Simulation summary

According to r2SCAN+D3(BJ)-ATM, Al$_2$Si$_2$O$_7$ (#12) has a volume of the conventional unit cell (22 atoms) of 213.8 Å³ and a volume per atom of 9.717 Å³. At the HSE06+D3 level, Be (P63/mmc) shows a cell volume V (2 atoms) of 14.82 Å³ and a volume per atom of 7.410 Å³. According to mBEEF, In$_4$GaSb$_4$As (#119) has a unit-cell volume of 648.2 Å³, a number of formula units Z of 2 and a volume per atom of 32.41 Å³. According to MACE-MPA-0 (machine-learned potential), WMoO$_6$ (#4) has a unit cell volume (16 atoms) of 234.1 Å³. At the HSE06 level, V$_2$Ni$_3$ (#63) (remark: doubtful) shows a cell volume of 232.7 Å³ and a number of atoms in the cell of 20. According to r²SCAN, NbRhZn$_2$ (#59) has a unit cell volume (8 atoms) of 119.0 Å³. At the r2SCAN+D4 level, Ge$_4$As$_2$Te$_7$ (#166) shows a unit cell volume (hexagonal axes) of 1060 Å³ and a number of formula units Z of 3. According to optB88-vdW, Pd3P2S8 (P-3m1) has a unit cell volume (Z = 1) of 304.5 Å³.